cubic ordered In₀.₁₂₅Ga₀.₈₇₅Sb (#216), free holes | r2SCAN + spin-orbit coupling (remark: The undoped crystal's own electrons and holes change the coefficient by 10 μV/K or more up to 10¹⁸ per cm³ at 300 K, up to 10¹⁹ at 600 K and up to 10¹⁹ at 900 K, and the second set's often at heavier doping and lower temperature too. Those values, of which some even have their sign reversed, hang on the gap, and on giving electrons and holes the same relaxation time. r2SCAN usually makes a gap too narrow. HSE06 gives these bands a gap of 0.42 eV) | Seebeck coefficient at 600 K (doping 1e+18 per cm³) -23 μV/K | Seebeck coefficient at 600 K (doping 1e+19 per cm³) 227 μV/K | Seebeck coefficient at 600 K (doping 1e+20 per cm³) 127 μV/K
Sr3Ga3Ge2TaO14 (P321) | r²SCAN | calculated band gap 4.22 eV
rhombohedral BaSrPtGe (barium strontium platinum germanide) (#160) | r2SCAN+rVV10 | interband ε2 (3 eV) 4.1 | interband ε2 (5 eV) 4.2
trigonal Na₂PtC₂ (sodium platinum carbide) (#164) | r2SCAN shifted to the HSE06 gap | refractive index at long wavelengths 2.93 | electronic permittivity 8.58 | refractive index at 589 nm 2.55 | birefringence at long wavelengths 1.917 | birefringence at 589 nm 0.648 | onset of direct absorption at 1 per μm 1.22 eV
monoclinic Mn₂GeBr₆ (#12) | PBEsol+DMFT | largest lasting moment of a d shell in the paramagnet 4.870 μB | largest instantaneous moment of a d shell 4.883 μB
orthorhombic Lu₂HfIr₃Co₃In₃ (#44) | r²SCAN (remark: not the ground state) | density of states within about 0.4 eV of the Fermi level 0.532 states/eV per atom | spin polarisation near the Fermi level -10.42 % | highest zone-centre vibration of the computed cell 190.0 cm⁻¹ | largest spin moment on one atom 1.321 μB | energy of mixing from LuIrCoIn and HfIrCoIn in the F-43m structure -39.51 meV/atom
hexagonal Hf₄InGaP₂ (hafnium indium gallium phosphide) (#187) | r²SCAN | bulk modulus 120 GPa
orthorhombic intermetallic Sr₄Ag₃Au (#25) | r²SCAN | bulk modulus 33 GPa
monoclinic intermetallic Y₂Pd₂In₃ (#12) | r²SCAN | formation energy -0.76 eV/atom
hexagonal KLiS (potassium lithium sulfide) (#187) | WC | elastic constant C33 49.01 GPa | elastic constant C44 14.47 GPa | Poisson's ratio (Hill average) 0.228 | longitudinal speed of sound in a polycrystal 5.316 km/s | transverse speed of sound in a polycrystal 3.157 km/s | elastic Debye temperature 367.4 K
HfSnO4 (Cmmm) | GGA-PBEsol | lowest optical phonon at the zone centre (negative if imaginary) 119.2 cm⁻¹ | mean lattice thermal conductivity at 300 K 30.58 W/(m K) | mean lattice thermal conductivity at 300 K with a single isotope of each element 31.13 W/(m K)
TiSb3(PO4)6 (R3) | r2SCAN+U | shear modulus 42.2 GPa | Young's modulus 101 GPa | Poisson ratio 0.19 | density 3.56 g/cm³ | hydrostatic bulk modulus 54.8 GPa | universal anisotropy index 0.63